When a (001) film of Ru2Co3 (about 13 Å thick ({110} on the underlying cubic axes), with Ir for the outermost Ru) is calculated with PBEsol+SOC, the computed energy gap is 0.00 eV.

When NiAg3Al3 (R3m) is calculated with DFT-PBEsol, the computed energy gap is 0.00 eV.

We ran r2SCAN+rVV10 on trigonal RbZr<sub>6</sub>Cl<sub>7</sub> (No. 143) and found that its computed energy gap is 0.00 eV.

We ran DFT (r2SCAN) on orthorhombic Mg<sub>2</sub>BN<sub>2</sub>Cl (No. 61) and found that its computed energy gap is 4.35 eV.

We ran rSCAN on tetragonal AgCuZnSiSe<sub>4</sub> (No. 82) and found that its computed energy gap is 0.70 eV.

We ran HSE06+D3 on trigonal Ca<sub>2</sub>SBr<sub>2</sub> (No. 164) and found that its computed energy gap is 4.42 eV.

When rhombohedral Nb<sub>2</sub>Ru<sub>3</sub>Si<sub>2</sub> (No. 160) is calculated with DFT (r2SCAN), the computed energy gap is 0.24 eV.

When monoclinic Rb<sub>3</sub>CePu<sub>2</sub>O<sub>9</sub> (No. 8) is calculated with hybrid DFT (HSE06), the computed energy gap is 2.26 eV.

When orthorhombic Cu<sub>2</sub>NiTeO<sub>6</sub> (No. 24) is calculated with r2SCAN+U, the computed energy gap is 1.72 eV.

When orthorhombic Cs<sub>4</sub>Ba<sub>3</sub>Bi(CO<sub>3</sub>)<sub>4</sub>SeF<sub>3</sub> (No. 25) is calculated with hybrid DFT (HSE06), the computed energy gap is 1.50 eV.

When monoclinic Na<sub>2</sub>TmSbTe<sub>4</sub> (No. 10) is calculated with hybrid DFT (HSE06) (remark: 4f levels left out), the computed energy gap is 1.41 eV.

We ran hybrid DFT (HSE06) on monoclinic LiTl(NO<sub>3</sub>)<sub>2</sub> (No. 15) and found that its computed energy gap is 4.72 eV.